Simulation summary

Task: estimate the PET-OMat-S (machine-learned potential) result for tetragonal Cu$_2$CdO$_3$ (No. 119).
Answer: volume of the conventional unit cell 152.1 Å³ and number of formula units Z 2